Crystal	Symmetry	System	Theory	Remark	Mean atomic volume [Å³/atom]
orthorhombic VNiIrPt	Pmmm	-	r²SCAN	-	13.2
monoclinic FrUCl5	C2/m	-	r2SCAN+U	-	34.3
orthorhombic Co3GeSi	Cmcm	ferromagnetic	PBEsol	-	11.6
monoclinic Pb2Ti3O8	C2/m	-	r2SCANh	-	13.9
Mn2Au8Ga	C2/m	-	r²SCAN	-	17.0
YTa2CrC4	Cmcm	-	r²SCAN	-	12.1
tetragonal TiSn2O6	P42/mnm	-	r2SCANh	-	11.4
monoclinic Sn3Ge3S2Se2Te2	Cm	-	HSE06	doubtful: it relaxed to a cell whose proportions differ from the given one's by over 8%	27.4